We ran r2SCAN meta-GGA on La2Pt4Zn3Ag (#21) and found that its mean separation ⟨d⟩ between silver and its 8 closest neighbors is 2.793 Å.